formula; symmetry; case; theory; result
Am1 Cr1 O6; C2; -; r²SCAN+rVV10; "Cr 3d electron count per atom (filled states) 3.9; band center ε_3d − E_VBM of occupied Cr states -3.71 eV; Am 6d electron count per atom (filled states) 1.4; band center ε_6d − E_VBM of occupied Am states -3.87 eV; Am 5f electron count per atom (filled states) 5.9; band center ε_5f − E_VBM of occupied Am states -1.70 eV"
Cd2 S4 Si1; Pnma; -; HSE06; calculated direct band gap 2.79 eV
Ga1 N4 P1 Zn2; I-4; gallium-on-zinc antisite defect (Ga_Zn), lattice site 2a (0 0 0), host decomposition products as atomic reservoirs; r²SCAN with HSE06 band edges; defect formation energy at mid-gap 0.01 eV
Al2 Pd1 Pt3 Zr2; P3m1; -; HISS; calculated energy band gap 0.0 eV